Computed values

formula, space group, functional, remark, enthalpy of mixing ΔH_mix from the C2/m end members RbAg2AuS2 and NaAg2AuS2 [meV per atom]
RbNaAg4Au2S4, C2/m, hybrid DFT (HSE06), doubtful: the cell and its end members may not have kept one structure, 7.681